DFT results

| compound | space group | theory | result |
|---|---|---|---|
| tetragonal Ba2Cu4BiSb3 | P-4m2, tetragonal | r²SCAN | unit cell volume 241.1 Å³; number of formula units Z 1 |
| tetragonal Ti2NbAl5 | P4/mbm, tetragonal | r²SCAN | unit cell volume (Z = 4) 510.7 Å³ |
| SrPbSSe | R3m | HSE06 | cell volume V (hexagonal axes, 12 atoms) 344.6 Å³ |
| orthorhombic ScGa3Al2P6 | C222, orthorhombic | HSE06 | cell volume V 512.9 Å³; number of atoms in the cell 24 |
| Na2TeO3 | P-3 | PBEsol | unit cell volume (12 atoms) 180.0 Å³ |
| orthorhombic TiTaNi | Fddd, orthorhombic | r²SCAN | volume of the conventional unit cell (Z = 16) 722.9 Å³; volume per atom 15.06 Å³ |
| CoMn2F6 | P-31m | r²SCAN | cell volume 109.4 Å³; number of formula units Z 1; volume per atom 12.15 Å³ |
| orthorhombic AlSeCl | Pmmn, orthorhombic | rev-vdW-DF2 | conventional cell volume (6 atoms) 130.2 Å³ |
| tetragonal Zn2SeS | P-4m2, tetragonal | rev-vdW-DF2 | cell volume (4 atoms) 86.74 Å³ |
| orthorhombic Cs2CuNbS4 | Imm2, orthorhombic | r²SCAN | unit cell volume (Z = 2) 497.1 Å³; volume per atom 31.07 Å³ |
| monoclinic YAgSn2S4 | P2/m, monoclinic | r2SCAN+rVV10+SOC | cell volume 182.3 Å³; number of atoms in the cell 8 |
| trigonal Bi3TeBr7 | P-3m1, trigonal | HSE06+D3 | cell volume V (Z = 2) 743.4 Å³ |
| hexagonal hafnium carbide | P63mc, hexagonal | SCAN | cell volume V 122.7 Å³; number of formula units Z 4 |
| trigonal BaCaAu2Zn2 | P-3m1, trigonal | r²SCAN | unit cell volume (6 atoms) 147.8 Å³ |
| orthorhombic LaFe3B | Imma, orthorhombic | PBE | volume of the conventional unit cell 302.2 Å³; number of formula units Z 4 |
| MgGaOBr2F | P-1 | r2SCAN+rVV10 | cell volume V (Z = 2) 224.2 Å³ |
| orthorhombic MgNiSi | Pnma, orthorhombic | r²SCAN | unit cell volume 168.7 Å³; number of formula units Z 4 |
| trigonal ZrCuAu2Zn2 | P-3m1, trigonal | r²SCAN | cell volume (Z = 1) 98.46 Å³; volume per atom 16.41 Å³ |
| monoclinic MgHgZnCdTe4 | Cm, monoclinic | PBEsol | unit-cell volume 518.8 Å³; number of atoms in the cell 16 |
| trigonal TaMo3Se7Te | P3m1, trigonal | r2SCAN+D3(BJ) | conventional cell volume 257.2 Å³; number of atoms in the cell 12 |
| tetragonal K2Na2OI2 | I4/mmm, tetragonal | r²SCAN | unit cell volume 432.5 Å³; number of formula units Z 2; volume per atom 30.89 Å³ |
| NaZrAsO5 | C2/c | PBEsol | unit-cell volume 435.0 Å³; number of formula units Z 4 |
| ScVO3 | Pnma | r²SCAN | conventional cell volume (Z = 4) 203.6 Å³ |
| orthorhombic LaPbH | Cmcm, orthorhombic | r²SCAN | conventional cell volume 265.9 Å³; number of formula units Z 4 |
| monoclinic ZrBr2I2 | C2/c, monoclinic | PET-OMat-S+D3(BJ) (machine-learned potential) | unit-cell volume (20 atoms) 721.1 Å³ |
| spinel magnesium cobaltite | - | PET-OMat-S (machine-learned potential) | unit cell volume 541.2 Å³; number of formula units Z 8 |
| trigonal Ag2GaAlO4 | P-3m1, trigonal | r²SCAN | unit cell volume 91.92 Å³; number of atoms in the cell 8 |
| monoclinic K2MgZrS4 | P2/m, monoclinic | PET-MAD-S 1.6 (machine-learned potential) | unit-cell volume (8 atoms) 184.3 Å³; volume per atom 23.04 Å³ |
| orthorhombic K3NbTe3Se | Pnma, orthorhombic | r2SCAN+rVV10 | unit-cell volume 1174 Å³; number of atoms in the cell 32 |
| tetragonal Zr4TaN4 | I4/m, tetragonal | r²SCAN | volume of the unit cell 232.9 Å³; number of formula units Z 2 |
| tetragonal germanium diselenide | P41212, tetragonal | AM05 | unit cell volume 333.7 Å³; number of formula units Z 4 |
| tetragonal antiperovskite Li2HOCl | - | r2SCAN+D3(BJ) | conventional cell volume (5 atoms) 55.38 Å³ |